DFT results

r2SCAN+rVV10 predicts that the YPO₄(100) [I4₁/amd]/CdSnAs₂(101) [I4̄2d] interface has a work of separation W_sep of 0.478 J/m2, a shortest distance across the interface of 2.35 angstrom and an interfacial dipole of -0.208 eV. r2SCAN+rVV10 gives the TiSe₂(0001) [P3̄m1]/ZnS(110) [F4̄3m] interface (remark: this method failed a lab check: work of separation) a work of separation W_sep of 0.24 J/m2. r2SCAN+rVV10 gives Fm-3m Ag(100) on P212121 BaGeO3(001) (remark: this method failed a lab check: work of separation) a work of separation W_sep of 0.63 J/m2. r2SCAN+rVV10 gives the CaZnF₄(112) [I4₁/a]/CdS(112̄0) [P6₃mc] interface a work of separation W_sep of 0.683 J/m2, a shortest distance across the interface of 2.22 angstrom and an interfacial dipole of -0.140 eV. r2SCAN+rVV10 predicts that the Ta₂O₅(100) [C2/c]/MoS₂(0001) [R3m] interface has a work of separation W_sep of 0.386 J/m2, a shortest distance across the interface of 2.99 angstrom and an interfacial dipole of 0.101 eV. r2SCAN+rVV10 predicts that the LaOF(001) [P4/nmm]/FeAs₂(101) [Pnnm] interface has a work of separation W_sep of 0.93 J/m2, a shortest distance across the interface of 2.05 angstrom and an interfacial dipole of -0.03 eV. r2SCAN+rVV10 predicts that the WB₂(0001) [P6₃/mmc]/Cu(111) [Fm3̄m] interface has a work of separation W_sep of 4.16 J/m2, a shortest distance across the interface of 2.52 angstrom and a contact potential difference of 0.03 eV. r2SCAN+rVV10 gives the AlP(110) [F4̄3m]/AgAlS₂(110) [I4̄2d] interface, lattice match 2 an ideal work of separation of 0.86 J/m2, a minimum film–substrate interatomic distance of 2.28 angstrom and an interfacial dipole of -0.40 eV. r2SCAN+rVV10 gives Pm-3m TiRu(100) on P4/mmm FePt(001) a work of separation W_sep of 4.97 J/m2 and a shortest distance across the interface of 2.52 angstrom. r2SCAN+rVV10 gives Cu3Au(111) on Mo2C(110) (ζ-Fe2N structure) a work of separation W_sep of 3.27 J/m2, an adhesion energy W_ad (capped at twice the metal's surface energy) of 3.26 J/m2, a wetting angle of 0 deg and an equilibrium interfacial distance d_0 of 1.77 angstrom. r2SCAN+rVV10 gives the Sr₂SnS₄(010) [Ama2]/Ge(110) [Fd3̄m] interface a work of separation W_sep of 0.92 J/m2, a shortest distance across the interface of 2.28 angstrom and an interfacial dipole of -1.11 eV. r2SCAN+rVV10 predicts that the PbTe(110) [Fm3̄m]/MnTe(112̄0) [P6₃/mmc] interface has a work of separation W_sep of 0.44 J/m2, a shortest distance across the interface of 2.85 angstrom and an interfacial dipole of -0.47 eV. r2SCAN+rVV10 predicts that Fm-3m CaF2(110) on P-31m PbSb2O6(11-20) has a work of separation W_sep of 0.773 J/m2, a shortest distance across the interface of 2.04 angstrom and an interfacial dipole of -1.58 eV. r2SCAN+rVV10 predicts that the TaN(101̄0) [P6̄m2]/Ti₅Si₄(001) [P4₁2₁2] interface has a work of separation W_sep of 3.12 J/m2, a shortest distance across the interface of 1.73 angstrom and a contact potential difference of 1.37 eV. r2SCAN+rVV10 predicts that the YSi(010) [Cmcm]/IrO₂(110) [P4₂/mnm] interface has a work of separation W_sep of 3.40 J/m2, a shortest distance across the interface of 2.10 angstrom and a contact potential difference of -3.57 eV. r2SCAN+rVV10 predicts that P63mc GaN(10-10) on Pmc21 ScAlN2(010) [wurtzite (10-10)] has a work of separation W_sep of 3.93 J/m2, a shortest distance across the interface of 1.99 angstrom and an interfacial dipole of 2.36 eV.